Calculated properties

1. orthorhombic Na₂S₂O₆·2H₂O (#62): r²SCAN vibrational contribution to the entropy at 50 K 26 J/(mol K), vibrational contribution to the entropy at 100 K 86 J/(mol K), vibrational contribution to the entropy at 200 K 197 J/(mol K), vibrational contribution to the entropy at 298 K 286 J/(mol K), vibrational contribution to the entropy at 600 K 482 J/(mol K), vibrational contribution to the entropy at 1000 K 651 J/(mol K)